r²SCAN predicts that orthorhombic HfAuAl (Amm2) has a cell volume (6 atoms) of 107.9 Å³. PBE+U gives triclinic V<sub>4</sub>Pb<sub>4</sub>O<sub>13</sub> (P1) a cell volume (Z = 1) of 277.2 Å³ and a volume per atom of 13.20 Å³. MACE-MPA-0 (machine-learned potential) gives rhombohedral Hf<sub>2</sub>PdAl<sub>3</sub> (R-3m) a volume of the conventional unit cell (hexagonal axes, 18 atoms) of 309.6 Å³. GGA-PBEsol predicts that trigonal CoPdSb<sub>2</sub> (P-3m1) has a conventional cell volume (4 atoms) of 72.23 Å³ and a volume per atom of 18.06 Å³. MS2 predicts that tetragonal ScRhZn<sub>2</sub> (I4/mmm) has a cell volume of 120.7 Å³ and a number of atoms in the cell of 8. CHGNet 0.3.0 (machine-learned potential) gives orthorhombic ordered Ta<sub>0.5</sub>Nb<sub>0.5</sub>O<sub>2</sub> (Cmmm) a conventional cell volume of 146.0 Å³ and a number of atoms in the cell of 12. r²SCAN+rVV10 predicts that hexagonal barium monoxide (P6<sub>3</sub>/m) has a cell volume of 378.2 Å³ and a number of atoms in the cell of 12. r²SCAN gives Cs6Pt5 (R-3) a unit-cell volume (hexagonal axes) of 1138 Å³ and a number of formula units Z of 3. r²SCAN+rVV10 predicts that tetragonal VFeNi<sub>6</sub> (P4/mmm) has a volume of the unit cell (Z = 1) of 85.92 Å³. HSE predicts that tetragonal SrZn<sub>4</sub>Sb<sub>4</sub> (I4/m) has a volume of the conventional unit cell (18 atoms) of 430.5 Å³ and a volume per atom of 23.92 Å³. r²SCAN gives Y4Lu2WO12 (P-1) a unit cell volume (19 atoms) of 252.2 Å³. HSE06+D3 gives trigonal Ca<sub>2</sub>Al<sub>2</sub>Te<sub>5</sub> (P-3m1) a unit-cell volume (Z = 1) of 296.9 Å³. PBE0+SOC gives Fr3HBr2 (P-3m1) a unit cell volume (6 atoms) of 279.8 Å³ and a volume per atom of 46.64 Å³. r²SCAN gives Rb5AuSn4 (I-4) a volume of the unit cell (Z = 2) of 881.4 Å³. GGA-PBEsol predicts that rhombohedral In<sub>3</sub>AlPSb<sub>3</sub> (R3m) has a unit cell volume (hexagonal axes) of 738.6 Å³ and a number of formula units Z of 3. PET-OMat-S (machine-learned potential) gives tetragonal Fe<sub>5</sub>Pt<sub>3</sub>Ni<sub>2</sub> (P4/mmm) a volume of the conventional unit cell of 125.7 Å³ and a number of formula units Z of 1.